Calculated properties

[Eliashberg theory (on r2SCAN's linear response, with PBEsol's spin-orbit correction)] Sc4Bi3Te in Cmmm: electronic heat capacity coefficient calculated with r2SCAN, after any correction for spin-orbit interaction = 8.06 mJ/(mol K²), anisotropic Eliashberg Tc with the r2SCAN functional (incl. SOC correction, if any) = 0.0 K, electron-phonon interaction constant λ = 0.20, superconducting transition temperature from isotropic Eliashberg theory = 0.0 K, λ⟨ω²⟩ (r2SCAN, with any SOC correction) = 68 meV², logarithmic average phonon frequency ω_log in r2SCAN, including any spin-orbit correction = 15.8 meV
[r2SCAN] CaBiRu2O7 in Fd-3m, randomly mixed alloy: E_f = -1.6 eV/atom